alpha-zinc thioaluminate, S-on-Zn antisite / DD-RSH-CAM / charge-state transition level (2+/+) referenced to the VBM: 0.85 eV / charge-state transition level (2+/+) under the CBM: 3.01 eV / charge-state transition level (+/0) referenced to the VBM: 0.94 eV / charge-state transition level (+/0) under the CBM: 2.92 eV / charge-state transition level (0/-) referenced to the VBM: 2.34 eV / charge-state transition level (0/-) under the CBM: 1.52 eV
zinc oxide (space group P63mc), vanadium dopant on a Zn site, 2b site (1/3, 2/3, 0.83) / r2SCAN with HSE06 band edges (remark: further charges may be stable) / charge-state transition level (2+/+) referenced to the VBM: 1.58 eV
Na2Ba2UO2S4 (space group P-1), O-site vacancy / hybrid DFT (HSE06) (remark: further charges may be stable) / charge-state transition level (2+/+) referenced to the VBM: 0.24 eV / charge-state transition level (2+/+) under the CBM: 2.32 eV / charge-state transition level (+/0) referenced to the VBM: 1.48 eV / charge-state transition level (+/0) under the CBM: 1.08 eV
hafnon (hafnium silicate), Ti–La defect pair (Ti(Hf)–La(Hf)) / hybrid DFT (HSE06) / charge-state transition level (2+/+) referenced to the VBM: 0.11 eV / charge-state transition level (2+/+) under the CBM: 7.14 eV / charge-state transition level (+/0) referenced to the VBM: 0.29 eV / charge-state transition level (+/0) under the CBM: 6.95 eV / charge-state transition level (0/-) referenced to the VBM: 0.93 eV / charge-state transition level (0/-) under the CBM: 6.31 eV
NaRhZrO4 (space group Imma), Rh-on-Na antisite / r2SCAN with HSE06 band edges (remark: further charges may be stable) / charge-state transition level (+/0) referenced to the VBM: 1.59 eV / charge-state transition level (+/0) under the CBM: 1.49 eV / charge-state transition level (0/-) referenced to the VBM: 1.98 eV / charge-state transition level (0/-) under the CBM: 1.10 eV / charge-state transition level (-/2-) referenced to the VBM: 2.18 eV / charge-state transition level (-/2-) under the CBM: 0.90 eV
Hf2N2S (space group P-3m1), F on S's site / DD-RSH-CAM / charge-state transition level (+/0) referenced to the VBM: 1.88 eV / charge-state transition level (+/0) under the CBM: 0.01 eV
Lu3Ga5O12 garnet, interstitial Ga / r2SCAN with HSE06 band edges / charge-state transition level (+/0) referenced to the VBM: 5.18 eV / charge-state transition level (+/0) under the CBM: 0.02 eV
Ag2HgSiS4 (space group I-42m), S-on-Hg antisite / hybrid DFT (HSE06) / charge-state transition level (0/2-) referenced to the VBM: 1.28 eV / charge-state transition level (0/2-) under the CBM: 0.25 eV
magnesium oxide, vacancy–Ti defect pair (V(O)–Ti(Mg)) / hybrid DFT (HSE06) / charge-state transition level (0/-) referenced to the VBM: 6.28 eV / charge-state transition level (0/-) under the CBM: 0.26 eV
Zn3BeS4 (space group I-42m), S-site vacancy / hybrid DFT (HSE06) / charge-state transition level (2+/0) referenced to the VBM: 1.57 eV / charge-state transition level (2+/0) under the CBM: 2.43 eV / charge-state transition level (0/2-) referenced to the VBM: 3.47 eV / charge-state transition level (0/2-) under the CBM: 0.53 eV
Ba2HfO4 (space group I4/mmm), interstitial Hf / hybrid DFT (HSE06) (remark: further charges may be stable) / charge-state transition level (4+/2+) referenced to the VBM: 3.95 eV / charge-state transition level (4+/2+) under the CBM: 0.90 eV / charge-state transition level (2+/+) referenced to the VBM: 4.77 eV / charge-state transition level (2+/+) under the CBM: 0.08 eV
silicon oxide phosphate (space group R-3), interstitial Si / DD-RSH-CAM (remark: further charges may be stable) / charge-state transition level (-/2-) referenced to the VBM: 9.05 eV / charge-state transition level (-/2-) under the CBM: 1.87 eV / charge-state transition level (2-/3-) referenced to the VBM: 10.42 eV / charge-state transition level (2-/3-) under the CBM: 0.49 eV
gallium nitride, Li–Li defect pair (Li(Ga)–Li(Ga)) / DFT (r2SCAN) (remark: Li_Ga–Li_Ga(-4) may not be converged) / charge-state transition level (3-/4-) referenced to the VBM: 2.30 eV
Zr5Ti7O24 (space group Pc), interstitial O / r2SCAN with HSE06 band edges / charge-state transition level (4+/3+) referenced to the VBM: 0.56 eV / charge-state transition level (4+/3+) under the CBM: 4.28 eV / charge-state transition level (3+/2+) referenced to the VBM: 0.63 eV / charge-state transition level (3+/2+) under the CBM: 4.21 eV / charge-state transition level (2+/+) referenced to the VBM: 1.08 eV / charge-state transition level (2+/+) under the CBM: 3.76 eV
Mg4P6N12S (space group I-43m), S-site vacancy / r2SCAN with HSE06 band edges (remark: further charges may be stable) / charge-state transition level (-/2-) referenced to the VBM: 5.94 eV / charge-state transition level (-/2-) under the CBM: 0.41 eV
Ca2Al2Hf2O9 (space group Pbcn), Si dopant on an Al site / DD-RSH-CAM (remark: further charges may be stable) / charge-state transition level (+/-) referenced to the VBM: 7.54 eV / charge-state transition level (+/-) under the CBM: 0.96 eV
Na3SmBr6 (space group R-3), interstitial Sm / r2SCAN+rVV10 with HSE06 band edges (remark: 4f levels left out) / charge-state transition level (0/-) referenced to the VBM: 5.26 eV / charge-state transition level (0/-) under the CBM: 0.33 eV
InAlP2 (space group P-4m2), Si dopant on an Al site / DD-RSH-CAM (remark: further charges may be stable) / charge-state transition level (+/0) referenced to the VBM: 2.33 eV / charge-state transition level (+/0) under the CBM: 0.05 eV
Cs3B6H12Se4Br (space group P63mc), Se-on-B antisite, direct coordinates 0.23 0.77 0.37, Wyckoff symbol 6c / r2SCAN with HSE06 band edges / charge-state transition level (+/0) referenced to the VBM: 2.04 eV / charge-state transition level (+/0) under the CBM: 3.58 eV / charge-state transition level (0/-) referenced to the VBM: 2.39 eV / charge-state transition level (0/-) under the CBM: 3.23 eV
garnet-type Ca3Zn3Te2O12, Li dopant on a Zn site / r2SCAN with HSE06 band edges (remark: further charges may be stable) / charge-state transition level (0/-) referenced to the VBM: 1.14 eV / charge-state transition level (0/-) under the CBM: 3.09 eV
Bi2In4S9 (space group P-3c1), F dopant on a S site, Wyckoff site 12g, x = 0.03, y = 0.38, z = 0.92 / r2SCAN with HSE06 band edges (remark: further charges may be stable) / charge-state transition level (+/-) referenced to the VBM: 1.84 eV / charge-state transition level (+/-) under the CBM: 0.11 eV
zinc telluride, H–Cl defect pair (H(i)–Cl(Te)) / hybrid DFT (HSE06) (remark: the host may rearrange around Cl_Te–H_i(-2); at or just beyond a band edge in HSE06) / charge-state transition level (0/2-) referenced to the VBM: 2.25 eV / charge-state transition level (0/2-) under the CBM: -0.02 eV
zirconia (space group P42/nmc), Tb dopant on a Zr site / hybrid DFT (HSE06) (remark: 4f levels left out) / charge-state transition level (+/-) referenced to the VBM: 1.24 eV / charge-state transition level (+/-) under the CBM: 4.48 eV
C22H8F8 (space group P-1), H-site vacancy, Wyckoff position 2i (0.52, 0.44, 0.86) / r2SCAN+rVV10 with HSE06 band edges / charge-state transition level (0/-) referenced to the VBM: 2.98 eV / charge-state transition level (0/-) under the CBM: 0.45 eV
baddeleyite-type hafnium oxide, Cu–In defect pair (Cu(i)–In(Hf)) / DFT (r2SCAN) (remark: the host may rearrange around In_Hf–Cu_i(-2); the host may rearrange around In_Hf–Cu_i(-3); some electrons of In_Hf–Cu_i(-3) may be the host's own; a lower state of In_Hf–Cu_i(-3) may be missing) / charge-state transition level (2-/3-) referenced to the VBM: 4.54 eV
columbite-type magnesium metavanadate (space group Pbcn), Cl dopant on an O site, Wyckoff position 8d at (0.1, 0.4, 0.05) / r2SCAN with HSE06 band edges (remark: further charges may be stable) / charge-state transition level (+/0) referenced to the VBM: 2.63 eV / charge-state transition level (+/0) under the CBM: 0.93 eV
HgCd3Se4 (space group P-43m), Li dopant on a Hg site / DD-RSH-CAM (remark: further charges may be stable) / charge-state transition level (+/-) referenced to the VBM: 0.22 eV / charge-state transition level (+/-) under the CBM: 1.22 eV
ilmenite-type zinc metatitanate, Zn-site vacancy / hybrid DFT (HSE06) (remark: further charges may be stable) / charge-state transition level (3+/2+) referenced to the VBM: 1.07 eV / charge-state transition level (3+/2+) under the CBM: 3.81 eV / charge-state transition level (2+/2-) referenced to the VBM: 1.23 eV / charge-state transition level (2+/2-) under the CBM: 3.65 eV
pyrite-type tin dioxide, interstitial O / r2SCAN with HSE06 band edges / charge-state transition level (+/0) referenced to the VBM: 1.32 eV / charge-state transition level (+/0) under the CBM: 1.25 eV
HgCd2Te3 (space group Cmc21), Li dopant on a Hg site / DD-RSH-CAM / charge-state transition level (0/-) referenced to the VBM: 0.04 eV / charge-state transition level (0/-) under the CBM: 1.36 eV
CuGaTeS (space group Cc), F dopant on a Te site / r2SCAN with HSE06 band edges / charge-state transition level (+/-) referenced to the VBM: 0.96 eV / charge-state transition level (+/-) under the CBM: 0.66 eV
h-BN (space group P63/mmc), Be on B's site / DD-RSH-CAM (remark: further charges may be stable) / charge-state transition level (0/-) referenced to the VBM: 1.51 eV / charge-state transition level (0/-) under the CBM: 5.23 eV; vs experiment: BN (cubic, F-43m): defect level above the valence band = 0.23 eV (for Be, acceptor, activation energy); BN (zinc blende, F-43m): defect level above the valence band = 0.3 eV (for Be, acceptor, activation energy, electrical measurements)